DFT results

compound	space group	functional	remark	highest phonon wavenumber at q = 0 (without LO–TO splitting) [1/cm]
SrMg2Zn2	I4/mmm, tetragonal	HSE06	without LO-TO splitting	234